DFT results

Calculations on the tin–zinc complex (Sn_Ga–Zn_Ga) in monoclinic IGZO (P2/m, #10) (ordered arrangement of the alloy atoms) with HSE yield a transition level above valence band (+1/0) of 0.18 eV and a transition level below conduction band (+1/0) of 2.81 eV.
Calculations on the hydrogen interstitial (H_i) in tetragonal ordered In0.5Al0.5N (I-42d, #122) with HSE yield a transition level above valence band (+1/0) of 2.51 eV and a transition level below conduction band (+1/0) of 0.03 eV.
Calculations on substitutional sulfur on the fluorine site (S_F) in monoclinic vanadium oxytrifluoride (P2_1/c, #14) (reduced coordinates (0.15, 0.64, 0.05), position 4e) with HSE yield a transition level above valence band (+3/+2) of 2.39 eV and a transition level below conduction band (+3/+2) of 3.01 eV.
With HSE, we obtain for an aluminum-on-beryllium antisite defect (Al_Be) in hexagonal AlBeLa3S7 (P6_3, #173) a transition level above valence band (+1/0) of 2.96 eV and a transition level below conduction band (+1/0) of 0.05 eV.
With r²SCAN with HSE06 band edges, we obtain for As vacancy in CaMg(AsO4)F (C2/c) a transition level above valence band (+3/+2) of 0.45 eV, a transition level below conduction band (+3/+2) of 5.87 eV, a transition level above valence band (+2/+1) of 2.17 eV, a transition level below conduction band (+2/+1) of 4.14 eV, a transition level above valence band (+1/0) of 3.00 eV and a transition level below conduction band (+1/0) of 3.32 eV.
With r²SCAN with HSE06 band edges, we obtain for substitutional chromium on the gallium site (Cr_Ga) in monoclinic AlGaO3 (C2/m, #12) a transition level above valence band (+3/+2) of 0.17 eV, a transition level below conduction band (+3/+2) of 4.97 eV, a transition level above valence band (+2/+1) of 1.00 eV, a transition level below conduction band (+2/+1) of 4.14 eV, a transition level above valence band (+1/0) of 2.84 eV and a transition level below conduction band (+1/0) of 2.30 eV.
With r²SCAN, we obtain for Ca on Hf's site next to Ti on Hf's site in monoclinic HfO2 (P21/c) (remark: the host may rearrange around Ca_Hf–Ti_Hf(+1); the host may rearrange around Ca_Hf–Ti_Hf(0)) a transition level above valence band (+1/0) of -0.23 eV.
Calculations on the fluorine vacancy (V_F) in orthorhombic Ba3CF7O3Sc (Cmcm, #63) (16h site at (0.12, 0.24, 0.5)) with r²SCAN with HSE06 band edges yield a transition level above valence band (+1/0) of 5.77 eV, a transition level below conduction band (+1/0) of 1.38 eV, a transition level above valence band (0/-1) of 6.52 eV and a transition level below conduction band (0/-1) of 0.63 eV.
Calculations on substitutional sulfur on the arsenic site (S_As) in monoclinic AsIrSb (P2_1/c, #14) with r²SCAN with HSE06 band edges (remark: further charges may be stable) yield a transition level above valence band (+1/-1) of 0.94 eV and a transition level below conduction band (+1/-1) of 0.33 eV.
With r²SCAN with HSE06 band edges, we obtain for the nitrogen vacancy (V_N) in orthorhombic ordered Ga0.5Al0.5N (Pmc2_1, #26) (on the 2b lattice site at 0.5, 0.34, 0.87) (remark: further charges may be stable) a transition level above valence band (0/-1) of 4.19 eV and a transition level below conduction band (0/-1) of 0.19 eV.
With r²SCAN with HSE06 band edges, we obtain for a sulfur-on-indium antisite defect (S_In) in orthorhombic InLaS3 (Pnma, #62) (remark: further charges may be stable) a transition level above valence band (+2/+1) of 0.18 eV and a transition level below conduction band (+2/+1) of 1.62 eV.
Calculations on the boron–vacancy complex (B_C–V_Si) in 4H-silicon carbide with HSE (remark: B_C–v_Si(0) can rearrange into a lower defect; B_C–v_Si can rearrange into a lower defect) yield a transition level above valence band (+3/0) of 0.25 eV and a transition level below conduction band (+3/0) of 2.89 eV.
With r²SCAN, we obtain for the carbon–carbon complex (C_O–C_O) in monoclinic zirconia (remark: a level of C_O–C_O may be missing) a transition level above valence band (+4/+2) of 1.49 eV, a transition level above valence band (+2/+1) of 2.76 eV, a transition level above valence band (+1/0) of 3.04 eV, a transition level above valence band (0/-2) of 3.31 eV and a transition level above valence band (-2/-4) of 3.82 eV.
With DD-RSH-CAM, we obtain for Sc on Hf's site in RbHfF5 (Cmce) a transition level above valence band (+1/0) of 2.69 eV, a transition level below conduction band (+1/0) of 10.51 eV, a transition level above valence band (0/-1) of 4.09 eV and a transition level below conduction band (0/-1) of 9.10 eV.
With r²SCAN, we obtain for the silver–gallium complex (Ag_Zn–Ga_Zn) in zinc oxide a transition level above valence band (+1/0) of 0.13 eV.
With HSE, we obtain for substitutional zirconium on the yttrium site (Zr_Y) in rhombohedral AlB6O18Sr6Y (R-3, #148) a transition level above valence band (-2/-3) of 6.31 eV and a transition level below conduction band (-2/-3) of 0.51 eV.
Calculations on K on Ba's site in BaZn2Si2O7 (Cmcm) with DD-RSH-CAM (remark: further charges may be stable) yield a transition level above valence band (0/-1) of 2.27 eV and a transition level below conduction band (0/-1) of 5.38 eV.
Calculations on P vacancy in Sr2P2S6 (P21/c) with r²SCAN with HSE06 band edges (remark: further charges may be stable) yield a transition level above valence band (+1/-1) of 2.23 eV and a transition level below conduction band (+1/-1) of 2.04 eV.
With r²SCAN with HSE06 band edges, we obtain for interstitial Y in YCuSe2 (P2/m) a transition level above valence band (+1/0) of 1.58 eV and a transition level below conduction band (+1/0) of 0.02 eV.
Calculations on substitutional carbon on the oxygen site (C_O) in triclinic F2O3Te2 (P-1, #2) (lattice site 2i, frac. coords [0.01, 0.87, 0.7]) with DD-RSH-CAM (remark: further charges may be stable) yield a transition level above valence band (+4/+3) of 2.28 eV, a transition level below conduction band (+4/+3) of 3.56 eV, a transition level above valence band (+3/+2) of 2.36 eV, a transition level below conduction band (+3/+2) of 3.48 eV, a transition level above valence band (+2/+1) of 3.40 eV and a transition level below conduction band (+2/+1) of 2.43 eV.
With DD-RSH-CAM, we obtain for Se vacancy in Bi2O2Se (C2/c) (remark: further charges may be stable; From another starting structure this defect rearranged the whole cell, so a lower form exists, its energies are upper limits, and its levels may be wrong) a transition level above valence band (+2/+1) of 1.65 eV, a transition level below conduction band (+2/+1) of 0.00 eV, a transition level above valence band (+1/0) of 1.65 eV and a transition level below conduction band (+1/0) of 0.00 eV.
Calculations on the silver vacancy (V_Ag) in orthorhombic Ag2HgS4Si (Pmn2_1, #31) with DD-RSH-CAM yield a transition level above valence band (+1/-1) of 0.41 eV and a transition level below conduction band (+1/-1) of 1.67 eV.
With r²SCAN with HSE06 band edges, we obtain for Cr on Te's site in BaGeTeO6 (P312) a transition level above valence band (+2/+1) of 0.79 eV, a transition level below conduction band (+2/+1) of 4.24 eV, a transition level above valence band (+1/0) of 0.90 eV, a transition level below conduction band (+1/0) of 4.13 eV, a transition level above valence band (0/-1) of 2.46 eV and a transition level below conduction band (0/-1) of 2.57 eV.
Calculations on the magnesium–vacancy complex (Mg_Ga–V_Ga) in gallium phosphide with HSE (remark: Mg_Ga–v_Ga can rearrange into a lower defect) yield a transition level above valence band (-2/-3) of 1.38 eV, a transition level below conduction band (-2/-3) of 0.86 eV, a transition level above valence band (-3/-4) of 1.70 eV and a transition level below conduction band (-3/-4) of 0.54 eV.
With DD-RSH-CAM, we obtain for the oxygen vacancy (V_O) in monoclinic FMoO4Tm (C2/m, #12) (crystallographic position 8j, x/a = 0.21, y/b = 0.31, z/c = 0.16) (remark: 4f levels left out) a transition level above valence band (+2/+1) of 4.35 eV and a transition level below conduction band (+2/+1) of 2.97 eV.
Calculations on the molybdenum vacancy (V_Mo) in 3R-molybdenum diselenide with r²SCAN+rVV10 with HSE06 band edges yield a transition level above valence band (-2/-3) of 1.23 eV and a transition level below conduction band (-2/-3) of 0.18 eV.
Calculations on F on O's site next to Sc on Hf's site in HfZrO4 (Pc) (an ordered alloy) with r²SCAN yield a transition level above valence band (+1/0) of -0.12 eV, a transition level above valence band (0/-1) of 4.76 eV and a transition level above valence band (-1/-2) of 4.53 eV.
Calculations on Sn vacancy in Cu2BeSnSe4 (I-4) with r²SCAN with HSE06 band edges yield a transition level above valence band (+2/+1) of 0.34 eV and a transition level below conduction band (+2/+1) of 0.86 eV.
Calculations on an oxygen self-interstitial (O_i) in monoclinic rubidium tungstate (C2/m, #12) with HSE yield a transition level above valence band (+1/0) of 0.34 eV, a transition level below conduction band (+1/0) of 5.84 eV, a transition level above valence band (0/-1) of 3.57 eV, a transition level below conduction band (0/-1) of 2.60 eV, a transition level above valence band (-1/-2) of 4.88 eV and a transition level below conduction band (-1/-2) of 1.30 eV.
With r²SCAN, we obtain for substitutional calcium on the silicon site (Ca_Si) in amorphous SiO2 (mean across sites) (remark: the same calculation in HSE06 failed its lab check; a learned potential made the glass) a transition level above valence band (0/-1) of 2.14 eV, a transition level above valence band (-1/-2) of 2.89 eV and a transition level above valence band (0/-2) of 2.51 eV.
With r²SCAN with HSE06 band edges, we obtain for substitutional boron on the carbon site (B_C) in orthorhombic CN4Si2 (Aea2, #41) (remark: further charges may be stable) a transition level above valence band (0/-1) of 2.29 eV and a transition level below conduction band (0/-1) of 3.48 eV.
Calculations on substitutional fluorine on the oxygen site (F_O) in hexagonal molybdenum trioxide (P6_3/m, #176) (6h site at (0.01, 0.28, 0.25)) with r²SCAN with HSE06 band edges (remark: further charges may be stable) yield a transition level above valence band (+1/0) of 2.48 eV and a transition level below conduction band (+1/0) of 1.84 eV.